ScRu4Si3 (Im-3m)
functional: r2SCAN meta-GGA
unit cell volume (16 atoms): 209.3 Å³

YHf4Co5 (P4/mmm)
functional: DFT (PBEsol)
unit-cell volume (10 atoms): 155.5 Å³
volume per atom: 15.55 Å³

Ba3UHf2O9 (P-3m1)
functional: r2SCAN+U
unit cell volume: 233.8 Å³
number of atoms in the cell: 15
volume per atom: 15.59 Å³

CsTlNpSe3 (P21/m)
functional: r2SCAN+rVV10
unit cell volume (12 atoms): 396.4 Å³